DFT results

Compound, Space group, Functional, Remark, Result
Mg6PdPt, P-6m2, r²SCAN, -, unit-cell volume (8 atoms) 153.3 Å³
monoclinic potassium platinum oxide K4PtO4, #12, r²SCAN, -, unit-cell volume (18 atoms) 336.8 Å³
Al3BN3Sb, P3m1, MACE-MPA-0 (machine-learned potential), -, unit-cell volume (Z = 1) 99.97 Å³
thortveitite-type Cd2As2O7, -, HSE06, -, unit-cell volume 304.9 Å³; number of formula units Z 2
VZr2N3, I4/mmm, MACE-MPA-0 (machine-learned potential), not the ground state, unit-cell volume (12 atoms) 136.5 Å³
Ca3AgIn2, P4/mmm, PBEsol, -, unit-cell volume 157.6 Å³; number of formula units Z 1
Ga3AlAsSb3, Pmm2, r²SCAN, -, unit-cell volume 218.4 Å³; number of atoms in the cell 8; volume per atom 27.30 Å³
hexagonal Sc2SeTe, #194, LDA, -, unit-cell volume 174.7 Å³; number of atoms in the cell 8; volume per atom 21.83 Å³
trigonal sodium thulium silver telluride Na3Tm5Ag2Te10, #164, HSEsol, -, unit-cell volume (Z = 1) 601.0 Å³
tetragonal silver gallium tin sulfide AgGaSnS4, #82, PET-OMAD-S (machine-learned potential), -, unit-cell volume (Z = 2) 325.6 Å³; volume per atom 23.26 Å³
monoclinic aluminum gallium arsenide AlGa5As6, #8, PET-OMat-S (machine-learned potential), -, unit-cell volume 570.6 Å³; number of atoms in the cell 24
orthorhombic cobalt titanium oxide Co2Ti2O7, #43, PBE+U, -, unit-cell volume 1153 Å³; number of atoms in the cell 88; volume per atom 13.10 Å³